Calculated properties

brookite TiO2 in Pbca by HSE06 hybrid DFT => total magnetic moment per formula unit 0.00 μB
ZrCo2 in P63/mmc, hexagonal by r2SCAN meta-GGA => magnetic moment per formula unit 2.32 μB
LaBi2FeO6 in R3, rhombohedral by LDA (VWN) (remark: another spin order may be lower) => magnetic moment 5.0 μB per formula unit
Lu2CuFeO5 in R3m, rhombohedral by r²SCAN+U => total magnetic moment 0.00 μB per formula unit